Computed values

Q: What does r²SCAN+U give for Cu$_{2}$CdO$_{4}$ [I4$_{1}$/a, tetragonal]?
A: The four-phonon contribution to the total scattering rate of heat-carrying phonons at 300 K (BTE, r2SCAN+U) is 5.6 %.

Task: estimate the DFT (r2SCAN) result for Sr7Pa4HfF44 [P1].
Answer: density 4.78 g/cm³, energy relative to the most stable decomposition products 43 meV per atom and cohesive energy per atom 5.16 eV/atom

Task: estimate the DFT (r2SCAN) result for Mg8RhBi2 [C2/m].
Answer: real permittivity ε′ at 633 nm 0.35 and ε″(633 nm) 24

Task: estimate the DFT (r2SCAN) result for Sc$_{2}$Ru$_{5}$AlSi$_{2}$ [P4/mbm, tetragonal].
Answer: R(450 nm) 46 %, R(550 nm) 46 %, R(633 nm) 43 % and R(650 nm) 43 %